| Crystal | Space group | Method | Remark | Result |
|---|---|---|---|---|
| Cu5Au | No. 189 | PET-MAD-S 1.6 (machine-learned potential) | - | unit cell volume 75.64 Å³; number of formula units Z 1 |
| NbTiC2 | No. 160 | hybrid DFT (HSE06) | - | cell volume (hexagonal axes, Z = 3) 129.2 Å³; volume per atom 10.77 Å³ |
| FeZnO2 | No. 123 | PET-OMat-S (machine-learned potential) | - | unit cell volume 41.81 Å³; number of formula units Z 1 |
| YLi2RbF6 | No. 51 | DFT (r2SCAN) | - | volume of the conventional unit cell (20 atoms) 269.0 Å³ |
| MoTiHg3O2F8 | No. 1 | DFT (r2SCAN) | - | volume of the conventional unit cell (15 atoms) 269.1 Å³ |
| Cs6Cl5Br | No. 65 | DFT (PBEsol) | - | volume of the conventional unit cell (24 atoms) 825.7 Å³; volume per atom 34.40 Å³ |
| In2Pd3Sc2 | No. 166 | N12 | - | unit cell volume (hexagonal axes, 21 atoms) 394.0 Å³ |
| AlGa4N5 | No. 82 | hybrid DFT (HSE06) | - | cell volume (20 atoms) 223.4 Å³ |
| BaUMoO7 | Cmcm | r²SCAN+rVV10 | - | cell volume V (Z = 4) 552.8 Å³ |
| ZrTiCu2 | Pmma | DFT (PBE) | - | unit cell volume 129.9 Å³; number of atoms in the cell 8 |
| Co4Ho3P4 | No. 71 | DFT (PBE) | - | unit cell volume 323.2 Å³; number of atoms in the cell 22 |
| SrCu3O4 | Cmmm | DFT (PBEsol) | doubtful | unit cell volume (Z = 2) 210.3 Å³ |